Calculations on UCuO4 (P21/c, no. 14) with r2SCAN yield a unit cell volume (12 atoms) of 156.3 Å³.
With r2SCAN, we obtain for Ag8Ta7TeF48 (Amm2, no. 38) a unit cell volume of 1888 Å³, a number of atoms in the cell of 128 and a volume per atom of 14.75 Å³.
With r2SCAN, we obtain for Sc2GaC (C2/c, no. 15) a unit cell volume (48 atoms) of 828.0 Å³.
With PET-OMat-S (machine-learned potential), we obtain for Ga4As3P (P-43m, no. 215) a unit cell volume of 184.5 Å³ and a number of formula units Z of 1.
Calculations on ordered Zr0.5Ti0.5O2 (P-4m2, no. 115) with MACE-MPA-0 (machine-learned potential) yield a unit cell volume of 66.37 Å³ and a number of atoms in the cell of 6.
With r2SCAN, we obtain for AgAl3O5 (P-1, no. 2) a unit cell volume of 357.8 Å³, a number of formula units Z of 4 and a volume per atom of 9.940 Å³.
With PET-MAD-S 1.6 (machine-learned potential), we obtain for In2Ga2AlAs5 (R3m, no. 160) a unit cell volume (hexagonal axes, 30 atoms) of 751.9 Å³ and a volume per atom of 25.06 Å³.
With r2SCAN, we obtain for Tl3NSe3 (R3m, no. 160) a unit cell volume (hexagonal axes) of 559.4 Å³ and a number of formula units Z of 3.